First-principles data

Co2Pt2NiAl (C2/m), -1.5% uniaxial strain along [001] / GGA-PBEsol / total magnetic moment per atom: 0.60 μ_B/atom
VRuP (P-62m, hexagonal) / r²SCAN / g(E$_F$): 0.58 per eV per atom
wurtzite MgSe (P6$_3$mc, hexagonal), As on the Se site ($\mathrm{As_{Se}}$) / r²SCAN+rVV10 with HSE06 band edges / photoluminescence linewidth at 300 K for recombination of a conduction-band electron with the defect in charge state 0: 0.42 eV
HfMn3Rh4 (Im-3m) / r²SCAN / J$_s$: 1.34 T / spin polarization at E$_F$: 58 %